Within r2SCAN+rVV10 with HSE06 band edges, P-43m Cu3TaTe4(110) on Fm-3m KBr(110) is found to have a hole barrier from Cu3TaTe4 into KBr of 2.59 eV and an electron barrier from KBr into Cu3TaTe4 of -1.29 eV.
SnMoSe5 (space group Pca21) was studied in r2SCAN+rVV10, where its magnetic moment equals 0.00 μB per atom.
Within r2SCAN shifted to the HSE06 gap, MgZn2Se3 (space group Cc) is found to have an index of refraction along b at a wavelength of 589 nm of 2.45, a refractive index (589 nm, nearly ⊥ bc plane) of 2.46 and a n at 589 nm along the indicatrix axis 7° from the crystallographic c axis of 2.46.
Within r2SCAN with HSE06 band edges, an As-on-S antisite defect (As_S) in ZnGa4As4S (space group R3m) (under the most favorable growth conditions for the defect) is found to have an E_form at the VBM (q = 0) of 0.23 eV and an E_form at the VBM (q = -1) of 0.27 eV.
Within r2SCAN+rVV10, Na3Ba3Sb2As (space group P-62m) is found to have a mean atomic volume of 33.5 A^3/atom.
Sr2MgSb2 (space group Cmc21) was studied in HSE06+SOC, where its intrinsic S at T = 600 K (DOS scattering model) equals -718 μV K⁻¹ and its intrinsic S at T = 900 K (DOS scattering model) equals -528 μV K⁻¹.
Within DFT-r2SCAN, Pd3SbAs (space group C2/m) is found to have a Fermi-level DOS projected onto Pd 4d orbitals (per eV per Pd atom) of 0.20, a Fermi-level DOS projected onto Sb 5s orbitals (per eV per Sb atom) of 0.060, a Fermi-level DOS projected onto Sb 5p orbitals (per eV per Sb atom) of 0.37, a Fermi-level DOS projected onto As 4s orbitals (per eV per As atom) of 0.042 and a Fermi-level DOS projected onto As 4p orbitals (per eV per As atom) of 0.40.
Within DFT-r2SCAN, Pd2Cu2Ag3 (space group Cmmm) is found to have an ωp of 6.27 eV, a root mean square (RMS) electron velocity on the Fermi surface of 8.68 ×10⁵ m/s, a figure of merit ρ0λ of 11.3 ×10⁻¹⁶ Ω m², a lowest plasma frequency ωp of 5.73 eV, a largest intraband plasma frequency of 6.96 eV and a ρ0λ along the best axis of 8.26 ×10⁻¹⁶ Ω m².
monoclinic NbAs2 (20-1) on rock-salt MgO (100) was studied in r2SCAN+rVV10 (remark: this method failed a lab check: work of separation), where its work of separation equals 0.455 J/m².
Cs6Bi4O9 (space group P-1) was studied in DFT-r2SCAN, where its shortest Bi–O bond length equals 2.01 angstrom and its shortest Cs–O bond length equals 2.85 angstrom.
Ti4TaC5 (space group I4/m) was studied in DFT-r2SCAN, where its square root of the c-axis mean-square displacement (MSD) of Ti at 298 K equals 0.051 angstrom, its u_rms,⊥c(Ti, 298 K) equals 0.050 angstrom, its square root of the c-axis mean-square displacement (MSD) of Ta at 298 K equals 0.045 angstrom, its u_rms,⊥c(Ta, 298 K) equals 0.046 angstrom, its square root of the c-axis mean-square displacement (MSD) of C at 298 K equals 0.056 angstrom and its u_rms,⊥c(C, 298 K) equals 0.056 angstrom.
Within r2SCAN+rVV10, C13H18N4O2 (space group P-1) is found to have a formation energy from the elements of -0.16 eV/atom.
Ba2ZnGe2OS6 (space group P-421m) (T = 300 K) was studied in DFT-r2SCAN, where its lattice heat conductivity equals 2.1 W/m·K, its lattice thermal conductivity κl in the absence of isotopic disorder equals 2.1 W/m·K, its lattice thermal conductivity at a grain size of 100 nm equals 1.3 W/m·K, its thermal diffusivity due to phonons equals 1.4 mm²/s, its CV equals 1.47 MJ/(m³ K) and its heat-capacity-weighted anharmonic linewidth (% of frequency) equals 2.3.
ScB3O6 (space group Ibam) (temperature: 300) was studied in Boltzmann equation in r2SCAN, where its direction-averaged lattice contribution to the thermal conductivity at 300 K from Boltzmann transport theory at the r2SCAN level equals 7.19 W/m·K, its κ_lat along the lowest-conductivity axis (T = 300 K, r²SCAN) equals 5.49 W/m·K, its lattice thermal conductivity anisotropy κ_max/κ_min at 300 K (r2SCAN) equals 1.8, its r2SCAN average phonon linewidth-to-frequency ratio at 300 K equals 2.0 % and its relative coherence contribution to the lattice thermal conductivity at 300 K (BTE, r2SCAN) equals 8.17 %.
Within DFT-r2SCAN, the Ag 3d core level of AgMo6Te6 (space group C2/m) (reference: silver, in space group 225) is found to have a BE relative to EF of 368.01 eV, a shift in binding energy of -0.29 eV, an initial-state core-level shift of -0.68 eV and a screening contribution to the core-level shift of 0.39 eV.
Im-3m Ta(110) on F-43m BAs(110) was studied in r2SCAN+rVV10, where its shortest film–substrate distance equals 2.36 angstrom and its interface dipole Δ equals 0.22 eV.
PtGeAs (space group P21/c) was studied in r2SCAN shifted to the HSE06 gap, where its calculated absorption threshold measured from the band-gap energy equals 0.42 eV, its lowest photon energy with direct absorption coefficient α_dir ≥ 10 μm⁻¹ equals 0.88 eV, its direct-transition absorption coefficient α(589 nm) equals 45 per μm and its ideal PCE at 0.5 μm absorber thickness (direct transitions only) equals 1.3 %.
Within DFT-r2SCAN, Mg4Cu2Ga5 (space group P2/m) is found to have a main component Vzz of the EFG tensor at Cu of 2.95 ×10²¹ V/m², an EFG asymmetry (Cu) of 0.50, a Cu quadrupolar coupling magnitude of 15.7 MHz and a highest-frequency Cu NQR line of 8.17 MHz.
Na2PtSe2 (space group Cmc21) was studied in DFT-r2SCAN, where its C44 equals 17.2 GPa, its C55 equals 7.4 GPa and its C66 equals 11.7 GPa.
1T-Li2NiO2 was studied in r2SCAN+U, where its magnetic moment equals 0.00 μB per atom.
La5Nb2O12 (space group C2/m) was studied in DFT-HSE06, where its calculated band gap Eg equals 1.85 eV.
Within DFT-r2SCAN, NaBa4B3N6 (space group Im-3m) (at 300 K) is found to have a median phonon MFP for thermal transport of 11 nm, a κ-weighted median phonon speed of 2.1 km s⁻¹ and a κ-weighted median phonon relaxation time of 4.9 ps.
SrC2-II (space group C2/c) was studied in DFT-r2SCAN, where its bulk elastic modulus equals 48 GPa.
Within r2SCAN+U, beta-FeSO4 is found to have a single-axis rms displacement u_rms (Fe, 298 K) of 0.091 angstrom, a single-axis rms displacement u_rms (S, 298 K) of 0.075 angstrom and a single-axis rms displacement u_rms (O, 298 K) of 0.100 angstrom.
Within DFT-r2SCAN, rhombohedral alite (Ca3SiO5) is found to have a wavenumber of the highest-lying longitudinal polar phonon of 1038 cm-1.
Hg4S3Te (space group R3m) was studied in DFT-HSE06, where its mean atomic volume equals 28.2 A^3/atom.
Ni5AuAg2 (space group Fmm2) was studied in DFT-r2SCAN (remark: doubtful), where its highest Gamma-point phonon wavenumber of the calculated cell equals 255.1 cm-1 and its ΔE_mix vs. Pmm2 Au3Ag and Pmm2 Ni3Ag equals 23.29 meV per atom.
Cu2TlInSe4 (space group I-4) was studied in DFT-PBEsol, where its mean atomic volume equals 24.7 A^3/atom.
CuNiGe3O8 (space group Cm) ((100) plane strained biaxially by -0.75%) was studied in PET-OMat-S (machine-learned potential), where its minimum optical phonon frequency ω_min at the Γ point (imaginary modes negative) equals 137.2 cm-1.
A vacant O site (Va_O) in β-La2WO6 (space group P212121) (Wyck. 4a, frac. coords. 0.17 0.3 0.25) was studied in r2SCAN with HSE06 band edges (remark: further charges may be stable), where its ZPL energy for hole capture by the +1 charge state equals 3.91 eV, its Franck-Condon shift dFC for capture of a hole by a center of charge +1 equals 1.33 eV, its mean phonon energy ħω for hole capture at q = +1 equals 60 meV, its lower-bound estimate of the Huang–Rhys parameter S for hole trapping in charge state +1 equals 22.4, its classical barrier for nonradiative hole capture in charge state +1 equals 1.24 eV and its emission peak energy for radiative hole capture in charge state +1 equals 2.57 eV.
CsIr(SO4)2 (space group C2/m) was studied in DFT-r2SCAN, where its energy separation ΔE to the next valence band equals 0.29 eV.
Within DFT-r2SCAN, ScW2 (space group Fd-3m) is found to have a density of states at the Fermi energy of 1.03 per eV per atom.